compound & space group & method & result \\
\hline
Ti$_3$C$_2$F & P$\bar{4}$m2, #115 & GGA-PBE & volume of the unit cell (Z = 1) 70.21 Å³ \\
La$_2$Ni$_3$ & Cmcm, #63 & r²SCAN & unit-cell volume 412.8 Å³; number of formula units Z 4 \\
Mg2Cu3Ge & R-3m & GGA-PBEsol & volume of the unit cell (hexagonal axes) 259.4 Å³; number of formula units Z 3 \\
PbCl2-type strontium fluoride & - & LDA & unit cell volume 165.4 Å³; number of atoms in the cell 12; volume per atom 13.78 Å³ \\
PtPb$_3$ & R$\bar{3}$, #148 & r²SCAN & volume of the conventional unit cell (hexagonal axes, Z = 6) 666.5 Å³; volume per atom 27.77 Å³ \\
TiSnF$_8$ & Cmmm, #65 & r2SCAN+rVV10 & unit cell volume (Z = 2) 243.2 Å³ \\
BaSi$_2$S$_5$ & Fd$\bar{3}$m, #227 & r2SCAN+rVV10 & conventional cell volume 3181 Å³; number of atoms in the cell 128 \\
CaFePtSi$_2$ & I$\bar{4}$m2, #119 & HSE12 & unit cell volume (10 atoms) 159.6 Å³ \\
Co$_2$GeO$_5$ & Pnma, #62 & r2SCAN+U & unit cell volume 359.4 Å³; number of atoms in the cell 32; volume per atom 11.23 Å³ \\
Sb$_4$S$_3$Te$_3$ & C2/m, #12 & LDA & unit cell volume 558.6 Å³; number of atoms in the cell 20 \\
Ti$_6$TaNbSi$_8$ & Cmmm, #65 & GGA-PBEsol & unit cell volume 465.3 Å³; number of atoms in the cell 32 \\
TaReSi & Ima2 & r²SCAN & unit cell volume 535.7 Å³; number of formula units Z 12; volume per atom 14.88 Å³ \\
InGaN$_2$ & P3m1, #156 & GGA-PBEsol & cell volume (8 atoms) 107.2 Å³; volume per atom 13.40 Å³ \\
Fr2YbF6 & P-62m & r²SCAN & cell volume V 168.7 Å³; number of formula units Z 1 \\
zinc-blende GeSi & F-43m & r2SCAN+rVV10 & unit-cell volume (8 atoms) 169.3 Å³ \\
GdAlSi & I4$_1$md, #109 & r²SCAN & unit cell volume 247.3 Å³; number of atoms in the cell 12; volume per atom 20.61 Å³ \\